Computed values

With r²SCAN, we obtain for Sc18CO6N11 [Pmm2, orthorhombic] a contrast of the reflectance between polarisations at 555 nm of 1 points.
With r²SCAN, we obtain for Sc2SbI2 [P-3m1, trigonal] a contrast of the reflectance between polarisations at 555 nm of 10 points.